DFT results

When LiAgCuCl4 (Imma) is calculated with r²SCAN, the DOS effective mass m_d* of the conduction band is 1.2 m_e, the effective conduction band density of states (300 K) is 3.1e+19 cm⁻³, the ΔE to next CB (same spin) is 0.09 eV, the effective mass of holes is 3.1 m_e, the m_dh* is 6.3 m_e and the hole effective density of states (Nv) at room temperature is 4e+20 cm⁻³. When a defect pair of O replacing N and Zn replacing Al in wurtzite AlN (P6_3mc) is calculated with HSE, the charge-state transition level (+/0) referenced to the VBM is 0.21 eV and the charge-state transition level (+/0) under the CBM is 5.39 eV. When monoclinic Cd2Cs2SSe2 (C2/m) (biaxial ε_∥ = +2%, (100) plane) is calculated with optB88-vdW, the strain-induced change in total energy is 3.038 meV/atom and the mean in-plane stress (negative in compression) is 0.736 GPa. We ran TPSS on orthorhombic silver gold tin antimonide (Ag7AuSn2Sb2) (Fmm2) and found that its mean density of states in a window of roughly ±0.4 eV centred on E_F is 0.316 states/eV per atom. When electron carriers in orthorhombic AlCuSeTe (I2_12_12_1) is calculated with HSE06 + SOC, the peak τ-scaled power factor σS²/τ at room temperature is 1.7 ×10¹⁰ W/(m K² s), the peak τ-scaled power factor σS²/τ at 600 K is 6.0 ×10¹⁰ W/(m K² s) and the peak τ-scaled power factor σS²/τ at 900 K is 16 ×10¹⁰ W/(m K² s). We ran r2SCAN+rVV10 on triclinic silver platinum chloride (Ag5PtCl12) (P-1) and found that its ΔE_f is -0.64 eV/atom. When a defect pair of Ti replacing In and an In vacancy in bixbyite In2O3 is calculated with HSE (remark: the host may rearrange around Ti_In–v_In(+1)), the metastable charge-state transition level (+/0) referenced to the VBM is 1.86 eV and the metastable charge-state transition level (+/0) under the CBM is 0.75 eV. When orthorhombic Ca3SSe2 (Immm) is calculated with vdW-DF-cx, the mean atomic volume is 24.7 Å3/atom.